Simulation summary

Within DFT-r2SCAN, Ca6In5Ga intermetallic in Cmmm, No. 65 is found to have an interband contribution to ε_2 at 0.5 eV of 6.5, an interband contribution to ε_2 at 0.75 eV of 9.6, an interband contribution to ε_2 at 1 eV of 12, an interband contribution to ε_2 at 1.25 eV of 16, an interband contribution to ε_2 at 1.5 eV of 20 and an interband contribution to ε_2 at 2 eV of 10.
Within DFT-r2SCAN, YNb2N4 (yttrium niobium nitride) in Cmcm, No. 63 is found to have an interband contribution to ε_2 at 3 eV of 8.4 and an interband contribution to ε_2 at 5 eV of 7.9.